* GaNb2B in P63/mmc: GGA-PBEsol volume of the unit cell (8 atoms) 118.6 Å³
* Re2O5N in P4/mmm: r²SCAN unit-cell volume (Z = 1) 106.0 Å³
* Pt9CoZr2 in P4/mmm: r²SCAN volume of the conventional unit cell (12 atoms) 188.5 Å³
* AlSc3Zn2O8 in R-3m: SevenNet-0 (machine-learned potential) cell volume (hexagonal axes, 42 atoms) 488.0 Å³